Computed values

* CoPd<sub>3</sub>S<sub>2</sub>Te<sub>2</sub> (space group P3m1): r2SCAN unit-cell volume (Z = 1) 145.0 Å³, volume per atom 18.12 Å³
* Sr3BiO6 (space group R-3): r2SCAN unit-cell volume (hexagonal axes) 1049 Å³, number of formula units Z 6